formula; space group; system; method; remark; result
ThAu2In; Fm-3m; -; r2SCAN; -; DOS at EF 0.48 per eV per atom
CoPt7; Fm-3m, cubic; +2% biaxial strain in the (001) plane; HISS; doubtful; "DOS near EF (about ±0.2 eV) 0.441 states/eV per atom; energy relative to the unstrained structure 11.01 meV/atom; average in-plane stress (tensile positive) 5.234 GPa"
Ag5AuSe4; C2/m, monoclinic; -; HSE06; -; computed bandgap 0.00 eV
K3CaMg2F9; P-3m1, trigonal; -; HSE06; -; computed bandgap 9.15 eV
NiCr3(OH)6Cl2; R-3m, rhombohedral; -; HSE06; -; computed minimum direct band gap 3.80 eV
Ba5Bi3F; I4/mcm, tetragonal; -; r2SCAN+rVV10; -; "highest phonon frequency ω_max 251 cm-1; highest LO phonon frequency at Γ 249 cm-1; phonon band center 85 cm-1; Debye characteristic temperature from the first moment of the phonon spectrum 163 K; width of the largest phonon bandgap 68 cm-1; zero-point energy correction 15.8 meV/atom"
Ca4Sb2Te; I-42d, tetragonal; -; r2SCAN+rVV10 and r2SCAN; -; "Fröhlich coupling constant α for electrons 1.31; electron polaron binding energy Ep 33 meV; effective mass of the electron polaron 1.3 m_0; Fröhlich electron-phonon coupling parameter for holes 0.792; hole polaron binding energy 20 meV; polaron effective mass mp* (holes) 0.46 m_0"
Li2AgAsS4; I-42m; -; PET-MAD-S 1.6 (machine-learned potential); -; lowest optical phonon frequency at Γ (imaginary shown as negative) 58.79 cm-1
Cu2MnSnTe2Se2; C2; -; r2SCAN+rVV10; -; "Cu-site Vzz -1.07 ×10²¹ V/m²; Cu-site field-gradient asymmetry parameter 0.24; magnitude of the Cu quadrupole coupling constant 5.68 MHz; highest Cu NQR frequency 2.87 MHz; Mn-site Vzz -1.54 ×10²¹ V/m²; Mn-site field-gradient asymmetry parameter 0.83"
Fr2PaCl6; P-3m1; -; r2SCAN+rVV10; -; "E above hull 0.0 meV/atom; volumetric mass density 4.95 g/cc; heat of formation with spin-orbit effects included -2.407 eV atom⁻¹"
MnRh2Cu; P4/mmm, tetragonal; -; r2SCAN; -; "interband ε2 at 3 eV 18; interband ε2 at 5 eV 5.8"
Sr2Au6Al; Fm-3m, cubic; -; r2SCAN; -; mean atomic volume 22.2 Å³ per atom
vanadium nitride; I4_1md, tetragonal; at 600 K; r2SCAN; -; "median free path of the heat carriers 33 nm; κ-weighted median phonon speed 5.8 km/s; median τ of heat-carrying phonons 6.4 ps"
CrVO4-type vanadium(III) phosphate; Cmcm, orthorhombic; at 600 K; r2SCAN+U; -; "wavenumber below which modes carry 50% of the heat in a polycrystal with 100 nm grains 131 cm-1; wavenumber below which modes carry 90% of the heat in a polycrystal with 100 nm grains 312 cm-1"
diiron silicide; P-3m1, trigonal; +1% biaxial strain in the (0001) plane; HSE06; -; computed bandgap 0.00 eV
V4Mo; R-3m, rhombohedral; at 16 GPa; TM; -; DOS near EF (about ±0.2 eV) 1.304 states/eV per atom
BeGaAlTe4; I-4, tetragonal; -0.8% biaxial strain in the (001) plane; HSE06; -; "a-axis length 5.806 Å; c-axis lattice parameter 11.86 Å; volumetric mass density 5.119 g/cc; average nearest-neighbor distance 2.510 Å; minimum distance from Te to its nearest neighbors 2.461 Å; longest Te bond length in the first coordination shell 2.633 Å"
Ti3CoAl3Si2; P-62m, hexagonal; -; r2SCAN; -; "CIELAB lightness L* 77; CIE a* -1; yellowness (b*) -1; chroma C* 1"
hexagonal C (0001) on top of Bi2Se3 (0001); -; -; r2SCAN+rVV10 with HSE06 band edges; this method failed a lab check: a barrier's change between two metals on one substrate; Schottky barrier to the valence band 0.93 eV
LuRhIn; Pnma; -; r2SCAN; -; "elastic stiffness constant C44 52.6 GPa; elastic stiffness constant C55 26.7 GPa; elastic stiffness constant C66 47.3 GPa"
Li3ReH6; Fm-3m, cubic; -; SCAN; doubtful: it includes the strain energy of another functional's geometry; enthalpy of formation -0.12 eV atom⁻¹
CaIr4Zn8; I4/mmm, tetragonal; -; r2SCAN; -; "bare Drude plasma energy 5.78 eV; smallest principal Drude plasma energy ħω_p 4.69 eV; ħω of the lowest plasmon 14.05 eV; plasmonic quality factor −ε1/ε2 at 633 nm 0.51; solar-weighted absorptance of an optically thick sample 38 %; visible transmittance T_vis at a film thickness of 10 nm 48 %"
C16H14N2NiO5; P-1, triclinic; -; r2SCAN+rVV10; -; enthalpy of formation -0.34 eV atom⁻¹
Ra3In2O5Br2; I4/mmm; -; r2SCAN shifted to the HSE06 gap; -; "n∞ 1.99; clamped-ion dielectric permittivity ε(∞) 3.95; refractive index at 589 nm 2.05; birefringence in the long-wavelength limit 0.028; birefringence at 589 nm 0.034; direct absorption onset at α = 1 μm⁻¹ 3.03 eV"